TcPt3O6 (Cmmm), -1.5% biaxial strain in the (010) plane; PBEsol+DMFT; electronic specific heat coefficient 10.26 mJ/(mol K²)
InFe₄Ti (No. 216); PBEsol+DMFT; electronic specific heat coefficient 84.36 mJ/(mol K²)
In₃Ni₂ (No. 164), uniaxially strained by -2.4% along [0001]; PBEsol+DMFT; electronic specific heat coefficient 4.775 mJ/(mol K²)
FeGa2Al6, (10-10) film, about 12 Å thick (on the ordered crystal's own axes), with In for the outermost Al; PBEsol+DMFT; electronic specific heat coefficient 13.986 mJ/(mol K²)
A15 Nb3Al (Pm-3n); PBEsol+DMFT; electronic specific heat coefficient 19.036 mJ/(mol K²); vs experiment: Sommerfeld coefficient 43.2 mJ/(mol K²) (A15)
ZrTi2Fe3 (P4/mmm), (110) surface, 6.3 Å film; PBEsol+DMFT; electronic specific heat coefficient 26.976 mJ/(mol K²)
CdZrNi2 (P4/mmm); PBEsol+DMFT; electronic specific heat coefficient 7.984 mJ/(mol K²)
MnVTa (No. 74); PBEsol+DMFT; electronic specific heat coefficient 11.553 mJ/(mol K²)
Cr3Fe (Cmcm), -2.4% biaxial strain in the (001) plane; PBEsol+DMFT; electronic specific heat coefficient 43.80 mJ/(mol K²)
A15 AuV₃ (No. 223), +2% strain along [110], no Poisson relaxation; PBEsol+DMFT; electronic specific heat coefficient 39.576 mJ/(mol K²)
Ti₄ZrSe₁₀ (No. 164); PBEsol+DMFT; electronic specific heat coefficient 7.18 mJ/(mol K²)
Co2AlSi (Fm-3m), -0.8% biaxial strain in the (110) plane; PBEsol+DMFT; electronic specific heat coefficient 21.176 mJ/(mol K²)